First-principles data

trirutile-type magnesium tantalate, Ta on the Mg site
functional: DD-RSH-CAM
remark: further charges may be stable
transition level above valence band (+3/+2): 4.49 eV
transition level below conduction band (+3/+2): 1.07 eV
transition level above valence band (+2/+1): 4.79 eV
transition level below conduction band (+2/+1): 0.76 eV

Bi3InO6 (space group R-3), O-site F, site 18f at 0.06 0.2 0.39
functional: r²SCAN with HSE06 band edges
transition level above valence band (+1/-1): 2.63 eV
transition level below conduction band (+1/-1): 0.75 eV

ordered Hg0.5Cd0.5O (space group R-3m), interstitial H atom
functional: r²SCAN with HSE06 band edges
transition level above valence band (+1/0): 1.85 eV
transition level below conduction band (+1/0): 0.06 eV

beta-silicon nitride, C–vacancy defect pair (C(N)–V(N))
functional: HSE06
transition level above valence band (-2/-3): 5.62 eV
transition level below conduction band (-2/-3): 0.16 eV

Ba2(BO3)Br (space group P-3m1), Si on B's site
functional: HSE06
transition level above valence band (+1/0): 3.06 eV
transition level below conduction band (+1/0): 1.82 eV
transition level above valence band (0/-1): 3.67 eV
transition level below conduction band (0/-1): 1.21 eV

wurtzite GaN (space group P63mc), As on N's site next to a vacancy of N
functional: r2SCAN
transition level above valence band (+3/+1): -0.09 eV
transition level above valence band (+1/0): 2.01 eV
transition level above valence band (0/-1): 2.23 eV

wolframite-type magnesium molybdate, O-site C, site 4g at 0.28 0.39 0.06
functional: r²SCAN with HSE06 band edges
remark: further charges may be stable
transition level above valence band (+4/+3): 2.09 eV
transition level below conduction band (+4/+3): 1.85 eV
transition level above valence band (+3/+2): 2.79 eV
transition level below conduction band (+3/+2): 1.15 eV
transition level above valence band (+2/+1): 2.81 eV
transition level below conduction band (+2/+1): 1.13 eV

Be2GeSiAs4 (space group I-4), Si on the Be site, site 2a at 0 0 0
functional: HSE06
remark: further charges may be stable
transition level above valence band (+2/+1): 1.13 eV
transition level below conduction band (+2/+1): 0.13 eV
transition level above valence band (+1/0): 1.22 eV
transition level below conduction band (+1/0): 0.03 eV

Bi2Ge3O9 (space group P63/m), Bi-site Pb
functional: HSE06
transition level above valence band (+1/0): 0.74 eV
transition level below conduction band (+1/0): 3.79 eV
transition level above valence band (0/-1): 1.02 eV
transition level below conduction band (0/-1): 3.51 eV

Sr2TbAlSe5 (space group Cmc21), Tb monovacancy
functional: r²SCAN+rVV10 with HSE06 band edges
remark: further charges may be stable; 4f levels left out
transition level above valence band (-2/-3): 1.47 eV
transition level below conduction band (-2/-3): 0.99 eV

Cu2HgSnTe2Se2 (space group C2), Se-site N
functional: r²SCAN+rVV10 with HSE06 band edges
transition level above valence band (0/-1): 0.04 eV
transition level below conduction band (0/-1): 0.33 eV

amorphous O60Y40, O-site Si, mean over sites
functional: HSE06
remark: this method failed its lab check; a learned potential made the glass
transition level above valence band (+2/+1): 3.71 eV
transition level below conduction band (+2/+1): 1.49 eV
transition level above valence band (+1/0): 3.30 eV
transition level below conduction band (+1/0): 1.89 eV
transition level above valence band (0/-1): 4.22 eV
transition level below conduction band (0/-1): 0.98 eV